Simulation summary

- Al4Se3SH4 [P1, No. 1]: r2SCAN+D3(BJ) conventional cell volume (Z = 1) 248.2 Å³, volume per atom 20.68 Å³
- Pd5AlSb [P4/mmm, No. 123]: r²SCAN volume of the unit cell (Z = 1) 115.0 Å³, volume per atom 16.43 Å³